First-principles data

With r2SCAN+rVV10, we obtain for a Li(110)/V-terminated V$_{2}$AlC(0001) stack an ideal work of separation of 2.23 J/m², a work of adhesion (lesser of the work of separation and twice the metal surface energy) of 1.10 J/m², an equilibrium wetting angle θ$_{eq}$ of 0 deg and an interfacial distance of 2.43 Å.
With r2SCAN+rVV10, we obtain for P-4m2 AlInAs2(112) [zincblende (110)] on I4mm BaSrTi2O6(100) [perovskite (110)] an ideal work of separation of 1.29 J/m², a closest atomic contact across the interface of 1.80 Å and an interface dipole potential of 1.27 eV.
With r2SCAN+rVV10, we obtain for a film of Xe(100) (Fm$\bar{3}$m) on RuTe$_{2}$(100) (Pa$\bar{3}$) an ideal work of separation of 0.241 J/m², a closest atomic contact across the interface of 3.44 Å and an interface dipole potential of -0.705 eV.
With r2SCAN+rVV10, we obtain for a film of GaP(110) (F$\bar{4}$3m) on Si(110) (Fd$\bar{3}$m) an ideal work of separation of 2.81 J/m², a closest atomic contact across the interface of 2.27 Å and an interface dipole potential of -0.156 eV.
With r2SCAN+rVV10, we obtain for a film of La(0001) (P6$_{3}$/mmc) on ZrRh$_{3}$(111) (Pm$\bar{3}$m) an ideal work of separation of 3.66 J/m², a closest atomic contact across the interface of 2.48 Å and a CPD of -1.17 eV.
With r2SCAN+rVV10, we obtain for a film of NbC(100) (Fm$\bar{3}$m) on GeSb$_{2}$Te$_{4}$(0001) (R$\bar{3}$m) (remark: this method failed a lab check: work of separation) an ideal work of separation of 0.61 J/m².
Calculations on a film of SrGa$_{4}$(112) (I4/mmm) on Pt$_{2}$Si(100) (I4/mmm) with r2SCAN+rVV10 yield an ideal work of separation of 2.16 J/m², a closest atomic contact across the interface of 2.49 Å and a CPD of -1.46 eV.
With r2SCAN+rVV10, we obtain for Pm-3m TiRu(100) on Fm-3m CaO(100) (remark: this method failed a lab check: work of separation) an ideal work of separation of 1.29 J/m².
With r2SCAN+rVV10, we obtain for a film of TlBiS$_{2}$(0001) (R$\bar{3}$m) on Al$_{2}$O$_{3}$(0001) (R$\bar{3}$c) an ideal work of separation of 0.583 J/m², a closest atomic contact across the interface of 2.36 Å and an interface dipole potential of -0.0611 eV.
Calculations on a film of ScSe(100) (Fm$\bar{3}$m) on Na$_{2}$O(111) (Fm$\bar{3}$m) with r2SCAN+rVV10 (remark: this method failed a lab check: work of separation) yield an ideal work of separation of 0.588 J/m².
Calculations on P42/nmc ZrO2(001) on I-42d MgGeP2(001) with r2SCAN+rVV10 yield an ideal work of separation of 1.10 J/m², a closest atomic contact across the interface of 1.70 Å and an interface dipole potential of 0.05 eV.
Calculations on a film of YB$_{12}$(110) (Fm$\bar{3}$m) on Ag$_{2}$BaSnS$_{4}$(100) (I222) with r2SCAN+rVV10 (remark: this method failed a lab check: work of separation) yield an ideal work of separation of 1.41 J/m².